Computed values

When monoclinic BaGa2O6Ti (P21/c) is calculated with DFT (r2SCAN), the net magnetic moment is 0.0 μB per atom.
We ran BLYP on rhombohedral GeNiO3 (R-3) and found that its net magnetic moment is 0.4 μB per atom.